r²SCAN+rVV10 run on Ni₂B(101) covered by HfIr₃(100) finished: interface separation energy = 5.10 J/m², shortest film–substrate distance = 2.04 Å, work function of HfIr₃ minus that of Ni₂B = -0.15 eV
r²SCAN+rVV10 run on PbSe(110) covered by Si₃Ge(112) [diamond structure (110)] finished: interface separation energy = 1.17 J/m², shortest film–substrate distance = 2.29 Å
r²SCAN+rVV10 run on double-layer Sr₂CuO₂Br₂ finished: separation work = 0.309 J/m², shear stiffness = 36.0 GPa/nm, interlayer distance between facing atomic planes = 2.538 Å
r²SCAN+rVV10 run on cubic ZrO₂(111) covered by t-HfO₂(101) finished: interface separation energy = 2.88 J/m², shortest film–substrate distance = 2.07 Å, interface dipole potential = 0.13 eV